rock salt thorium monocarbide (space group Fm-3m, no. 225) / r²SCAN, at 300 K with vibrations / volume at 300 K with vibrations by r2SCAN: 19.48 Å³ per atom